First-principles data

When NbCa₂N₃ (Cmc2₁) is calculated with DFT (r2SCAN), the maximum phonon frequency is 822 cm-1, the highest LO phonon frequency at Γ is 817 cm-1, the phonon band centre is 359 cm-1, the Debye temperature ΘD based on the mean phonon frequency ⟨ω⟩ is 689 K, the widest gap in the phonon density of states is 26 cm-1 and the vibrational zero-point energy is 66.8 meV/atom.
When TlKO (C2/m) is calculated with DFT (PBEsol), the electron effective mass is 0.39 m0.
We ran r2SCAN+D3(BJ) on Ca4O4Br3Cl (Cm) and found that its mass density is 3.296 g/cm^3, its average nearest-neighbor distance ⟨dNN⟩ is 2.228 Å, its lattice parameter a is 18.67 Å, its lattice parameter b is 4.417 Å, its lattice constant c is 6.260 Å and its lattice parameter β (conventional cell) is 102.9 deg.
When amorphous As35Sb17Te48 is calculated with r2SCAN+D3 (remark: a learned potential made the glass), the ΔE_form is 0.071 eV per atom.
We ran DFT (r2SCAN) on Ti₅ScN₄ (C2/m) and found that its imaginary dielectric function ε2 (interband only) at 3 eV is 12 and its imaginary dielectric function ε2 (interband only) at 5 eV is 8.4.
When nitrosyl fluoride (P2₁2₁2₁) (element: N) is calculated with BSE on r2SCAN, the redshift of the first nitrogen K-edge peak from the conduction band onset by the Bethe-Salpeter equation is 8.3 eV and the linear dichroism in N K-edge XAS is 17.31 Mb.
We ran DFT (r2SCAN) on TbNiGa (Pnma) and found that its unscreened plasma energy of the conduction electrons is 3.43 eV, its minimum unscreened plasma energy over polarizations is 2.85 eV, its lowest-energy plasmon is 14.28 eV, its plasmonic quality factor −ε1/ε2 at 633 nm is 0.07, its solar absorptivity of the opaque material is 41 % and its light transmittance τv of a 10 nm layer is 27 %.
When PtRu₂Hf₃ (P4/mmm) is calculated with DFT (r2SCAN), the density of states at the Fermi level is 0.58 per eV per atom.